DFT results

According to MACE-MPA-0 (machine-learned potential), Zr5ScRu2Pt4 (I4mm) has a volume of the unit cell of 441.8 Å³ and a number of atoms in the cell of 24.
At the HSEsol level, Ba2LaO3F (P4/nmm) shows a volume of the unit cell (14 atoms) of 281.2 Å³ and a volume per atom of 20.08 Å³.
At the r2SCAN meta-GGA level, Li16Cu5Al11 (I-43m) shows a volume of the unit cell of 1841 Å³ and a number of atoms in the cell of 128.
According to PET-OMat-S (machine-learned potential), Ti3Pd (Pm-3n) has a volume of the unit cell of 129.4 Å³, a number of formula units Z of 2 and a volume per atom of 16.17 Å³.